Simulation summary

Task: estimate the HSE06 + SOC result for holes in monoclinic tin selenohypodiphosphate (Sn₂P₂Se₆) in P2₁/c, no. 14.
Answer: peak τ-scaled power factor σS²/τ at 300 K 10 ×10¹⁰ W/(m K² s), peak τ-scaled power factor σS²/τ at 600 K 22 ×10¹⁰ W/(m K² s) and peak τ-scaled power factor σS²/τ at 900 K 27 ×10¹⁰ W/(m K² s)

Q: What does HSE06 + SOC give for electrons in Ca2P2O7 in P21/c?
A: The peak τ-scaled power factor σS²/τ at 300 K is 3.0 ×10¹⁰ W/(m K² s), the peak τ-scaled power factor σS²/τ at 600 K is 8.2 ×10¹⁰ W/(m K² s) and the peak τ-scaled power factor σS²/τ at 900 K is 14 ×10¹⁰ W/(m K² s).

Task: estimate the r2SCAN + SOC result for electron carriers in monoclinic AgCuIn₂Te₂Se₂ in C2, no. 5 (remark: The undoped crystal's own electrons and holes change the coefficient by 10 μV/K or more up to 10¹⁸ per cm³ at 600 K and up to 10¹⁹ at 900 K, and the second set's often at heavier doping and lower temperature too. Those values hang on the gap, and on giving electrons and holes the same relaxation time. r2SCAN usually makes a gap too narrow. HSE06 gives these bands a gap of 0.65 eV).
Answer: peak τ-scaled power factor σS²/τ at 300 K 0.67 ×10¹⁰ W/(m K² s), peak τ-scaled power factor σS²/τ at 600 K 2.8 ×10¹⁰ W/(m K² s) and peak τ-scaled power factor σS²/τ at 900 K 7.2 ×10¹⁰ W/(m K² s)

Q: What does HSE06 + SOC give for electron carriers in hexagonal gallium iodate (Ga(IO₃)₃) in P6₃, no. 173?
A: The peak τ-scaled power factor σS²/τ at 300 K is 9.2 ×10¹⁰ W/(m K² s), the peak τ-scaled power factor σS²/τ at 600 K is 11 ×10¹⁰ W/(m K² s) and the peak τ-scaled power factor σS²/τ at 900 K is 12 ×10¹⁰ W/(m K² s).

Task: estimate the HSE06 + SOC result for electron carriers in monoclinic Sn₂SeS₃ in Pm, no. 6.
Answer: peak τ-scaled power factor σS²/τ at 300 K 16 ×10¹⁰ W/(m K² s), peak τ-scaled power factor σS²/τ at 600 K 44 ×10¹⁰ W/(m K² s) and peak τ-scaled power factor σS²/τ at 900 K 73 ×10¹⁰ W/(m K² s)

Task: estimate the r2SCAN + SOC result for electron carriers in orthorhombic BaGeN₂ in Cmce, no. 64.
Answer: peak τ-scaled power factor σS²/τ at 300 K 5.6 ×10¹⁰ W/(m K² s), peak τ-scaled power factor σS²/τ at 600 K 16 ×10¹⁰ W/(m K² s) and peak τ-scaled power factor σS²/τ at 900 K 26 ×10¹⁰ W/(m K² s)

Task: estimate the r2SCAN + SOC result for electron carriers in orthorhombic YVO₂(SeO₃)₂ in Aem2, no. 39.
Answer: peak τ-scaled power factor σS²/τ at 300 K 16 ×10¹⁰ W/(m K² s), peak τ-scaled power factor σS²/τ at 600 K 23 ×10¹⁰ W/(m K² s) and peak τ-scaled power factor σS²/τ at 900 K 27 ×10¹⁰ W/(m K² s)

Q: What does HSE06 + SOC give for holes in orthorhombic Ca₂MgSb₂ in Cmc2₁, no. 36?
A: The maximum power factor per unit relaxation time (PF/τ) for Seebeck magnitudes ≥ 100 μV/K at 300 K is 2.5 ×10¹⁰ W/(m K² s) and the maximum power factor per unit relaxation time (PF/τ) for Seebeck magnitudes ≥ 100 μV/K at 600 K is 8.2 ×10¹⁰ W/(m K² s).

Task: estimate the r2SCAN + SOC result for holes in monoclinic GaAl₇N₈ in Cm, no. 8.
Answer: peak τ-scaled power factor σS²/τ at 300 K 8.9 ×10¹⁰ W/(m K² s), peak τ-scaled power factor σS²/τ at 600 K 32 ×10¹⁰ W/(m K² s) and peak τ-scaled power factor σS²/τ at 900 K 53 ×10¹⁰ W/(m K² s)

Q: What does r2SCAN + SOC give for holes in hexagonal GST124 (remark: The undoped crystal's own electrons and holes change the coefficient by 10 μV/K or more up to 10¹⁸ per cm³ at 300 K, up to 10¹⁹ at 600 K and up to 10²⁰ at 900 K, and the second set's often at heavier doping and lower temperature too. Those values hang on the gap, and on giving electrons and holes the same relaxation time. r2SCAN usually makes a gap too narrow. HSE06 gives these bands a gap of 0.21 eV)?
A: The peak τ-scaled power factor σS²/τ at 300 K is 18 ×10¹⁰ W/(m K² s), the peak τ-scaled power factor σS²/τ at 600 K is 42 ×10¹⁰ W/(m K² s) and the peak τ-scaled power factor σS²/τ at 900 K is 64 ×10¹⁰ W/(m K² s).

Q: What does HSE06 + SOC give for holes in CuPt-ordered InGaP₂?
A: The maximum power factor per unit relaxation time (PF/τ) for Seebeck magnitudes ≥ 100 μV/K at 300 K is 8.8 ×10¹⁰ W/(m K² s) and the maximum power factor per unit relaxation time (PF/τ) for Seebeck magnitudes ≥ 100 μV/K at 600 K is 31 ×10¹⁰ W/(m K² s).

Q: What does r2SCAN + SOC give for electrons in Na6(SO4)2ClF in Fm-3m?
A: The peak τ-scaled power factor σS²/τ at 300 K is 3.1 ×10¹⁰ W/(m K² s), the peak τ-scaled power factor σS²/τ at 600 K is 8.6 ×10¹⁰ W/(m K² s) and the peak τ-scaled power factor σS²/τ at 900 K is 15 ×10¹⁰ W/(m K² s).

Q: What does r2SCAN + SOC give for electron carriers in orthorhombic AuAlTe₂ in Ibam, no. 72?
A: The peak τ-scaled power factor σS²/τ at 300 K is 2.0 ×10¹⁰ W/(m K² s), the peak τ-scaled power factor σS²/τ at 600 K is 5.4 ×10¹⁰ W/(m K² s) and the peak τ-scaled power factor σS²/τ at 900 K is 15 ×10¹⁰ W/(m K² s).

Task: estimate the HSE06 + SOC result for holes in Ag2CdO4 in I41/amd.
Answer: peak τ-scaled power factor σS²/τ at 300 K 30 ×10¹⁰ W/(m K² s), peak τ-scaled power factor σS²/τ at 600 K 55 ×10¹⁰ W/(m K² s) and peak τ-scaled power factor σS²/τ at 900 K 66 ×10¹⁰ W/(m K² s)

Q: What does r2SCAN + SOC give for electron carriers in triclinic calcium magnesium pyrophosphate (CaMgP₂O₇) in P1̄, no. 2?
A: The peak τ-scaled power factor σS²/τ at 300 K is 2.9 ×10¹⁰ W/(m K² s), the peak τ-scaled power factor σS²/τ at 600 K is 8.1 ×10¹⁰ W/(m K² s) and the peak τ-scaled power factor σS²/τ at 900 K is 14 ×10¹⁰ W/(m K² s).

Q: What does r2SCAN + SOC give for electron carriers in Y₂MgSe₄ spinel?
A: The peak τ-scaled power factor σS²/τ at 300 K is 2.5 ×10¹⁰ W/(m K² s), the peak τ-scaled power factor σS²/τ at 600 K is 8.9 ×10¹⁰ W/(m K² s) and the peak τ-scaled power factor σS²/τ at 900 K is 22 ×10¹⁰ W/(m K² s).